DFT results

r2SCAN+rVV10 and r2SCAN gives Sn(BF4)F [Cc] (remark: signs depend on the cell's orientation) a piezoelectric stress coefficient (e11) of 0.64 C/m², a piezoelectric stress coefficient (e12) of 0.06 C/m², a piezoelectric stress coefficient (e13) of -0.02 C/m², a piezoelectric stress coefficient (e15) of 0.07 C/m², a piezoelectric stress coefficient (e24) of 0.12 C/m² and a piezoelectric stress coefficient (e26) of -0.14 C/m².

r2SCAN+rVV10 and r2SCAN predicts that orthorhombic Al5Sb3Se3 [Pmm2] (remark: signs depend on the cell's orientation) has a piezoelectric stress coefficient (e15) of -0.17 C/m², a piezoelectric stress coefficient (e24) of -0.15 C/m², a piezoelectric stress coefficient (e31) of -0.09 C/m², a piezoelectric stress coefficient (e32) of 0.01 C/m² and a piezoelectric stress coefficient (e33) of -0.01 C/m².

r2SCAN+rVV10 and r2SCAN gives tetragonal AgCuZnSiTe4 [I-4] (remark: signs depend on the cell's orientation) a piezoelectric stress coefficient (e14) of -0.02 C/m², a piezoelectric stress coefficient (e15) of -0.02 C/m², a piezoelectric stress coefficient (e31) of -0.02 C/m² and a piezoelectric stress coefficient (e36) of -0.05 C/m².

r2SCAN gives orthorhombic Nd2WO6 [P2_12_12_1] (remark: signs depend on the cell's orientation) a piezoelectric stress coefficient (e14) of 0.03 C/m², a piezoelectric stress coefficient (e25) of 0.64 C/m² and a piezoelectric stress coefficient (e36) of -0.16 C/m².

r2SCAN+rVV10 and r2SCAN predicts that hexagonal Na3Sr3GaP4 [P6_3mc] (remark: signs depend on the cell's orientation) has a piezoelectric stress coefficient (e15) of -0.02 C/m², a piezoelectric stress coefficient (e31) of 0.19 C/m² and a piezoelectric stress coefficient (e33) of -0.40 C/m².

r2SCAN predicts that hexagonal SrInAsO [P6_3mc] (remark: signs depend on the cell's orientation) has a piezoelectric stress coefficient (e15) of 0.46 C/m², a piezoelectric stress coefficient (e31) of 0.45 C/m² and a piezoelectric stress coefficient (e33) of -0.13 C/m².

r2SCAN predicts that cubic HfOS [P2_13] (remark: signs depend on the cell's orientation) has a piezoelectric stress coefficient (e14) of -0.62 C/m².

r2SCAN+rVV10 and r2SCAN gives tetragonal AgMg2AlSe4 [I-42m] (remark: signs depend on the cell's orientation) a piezoelectric stress coefficient (e14) of -0.24 C/m² and a piezoelectric stress coefficient (e36) of -0.18 C/m².